First-principles data

crystal	symmetry	functional	conventional cell volume (8 atoms) [Å³]
Sn2GeAl5	P3m1	r2SCAN meta-GGA	180.5